Calculated properties

1. Sr3Zn4Ge4 [Immm]: r2SCAN meta-GGA resistivity × MFP, worst axis 137 ×10⁻¹⁶ Ω m²